Calculated properties

## CaCsAs (space group No. 129)
DFT (r2SCAN) results
volume of the conventional unit cell: 223.6 Å³
number of atoms in the cell: 6

## Sn₃Pt₄PdLa₂ (space group No. 115)
DFT (r2SCAN) results
unit cell volume (Z = 1): 220.0 Å³

## hcp palladium
DFT (PBEsol) results
conventional cell volume: 29.20 Å³
number of atoms in the cell: 2

## Sc₂BaS₄ (space group No. 166)
DFT (PBE) results
cell volume (hexagonal axes, 42 atoms): 1097 Å³

## BiPdEr (space group No. 216)
DFT (PBEsol) results
cell volume (Z = 4): 293.0 Å³

## Sn₃GaSr (space group No. 107)
DFT (r2SCAN) results
volume of the conventional unit cell (10 atoms): 286.0 Å³

## SiC (carborundum) (space group No. 8)
GFN1-xTB (tight binding) results
remark: doubtful: it relaxed to a cell whose proportions differ from the given one's by over 8%
cell volume V: 134.6 Å³
number of formula units Z: 6
volume per atom: 11.22 Å³

## CoFeB₂ (space group No. 9)
MACE-MPA-0 (machine-learned potential) results
unit cell volume (32 atoms): 248.0 Å³

## Mg₂TiO₄ (dimagnesium titanate) (space group No. 74)
r2SCAN+D3(BJ) results
conventional cell volume (Z = 8): 591.6 Å³

## ZrSnO4 (space group Pmma)
DFT (r2SCAN) results
conventional cell volume (Z = 2): 247.3 Å³

## SrGdSi4N7 (space group P63mc)
PBE+U results
cell volume V: 319.5 Å³
number of formula units Z: 2
volume per atom: 12.29 Å³

## MoRuN₂ (space group No. 156)
PET-OMat-S (machine-learned potential) results
unit cell volume (4 atoms): 47.97 Å³

## GaGeTe₃ (space group No. 162)
rVV10 results
cell volume V (10 atoms): 310.2 Å³
volume per atom: 31.02 Å³

## Mo₃W₅ (space group No. 229)
MACE-MPA-0 (machine-learned potential) results
cell volume: 254.2 Å³
number of formula units Z: 2
volume per atom: 15.88 Å³

## YCuSe₂ (space group No. 156)
r2SCAN+SOC results
volume of the unit cell: 108.8 Å³
number of atoms in the cell: 4
volume per atom: 27.19 Å³

## Sn₂AgAuPd (space group No. 156)
DFT (r2SCAN) results
unit-cell volume: 103.1 Å³
number of formula units Z: 1

## IrTaSr (space group No. 129)
DFT (PBEsol) results
volume of the unit cell (Z = 2): 149.0 Å³

## TlAuSe2 (space group P4/mbm)
r2SCAN+rVV10 results
unit cell volume (Z = 2): 213.0 Å³

## C₉H₃N₃ (space group No. 4)
r2SCAN+rVV10 results
unit-cell volume (Z = 2): 383.1 Å³

## AgPt₂B (space group No. 164)
DFT (PBEsol) results
conventional cell volume: 56.48 Å³
number of atoms in the cell: 4

## rock-salt strontium monoxide
rVV10 results
unit cell volume: 140.3 Å³
number of formula units Z: 4

## MoTa₇ (space group No. 123)
DFT (PBEsol) results
conventional cell volume: 138.6 Å³
number of atoms in the cell: 8

## Yb2Ni3B6 (space group Cmmm)
DFT (r2SCAN) results
volume of the unit cell: 225.1 Å³
number of formula units Z: 2

## Co₃Ru₃Ta₂ (space group No. 47)
PET-OMat-S (machine-learned potential) results
unit cell volume (8 atoms): 107.8 Å³